Simulation summary

Mo3Ag in No. 221 was studied in r²SCAN, where its resistivity ρ at 300 K equals 12.1 μΩ-cm.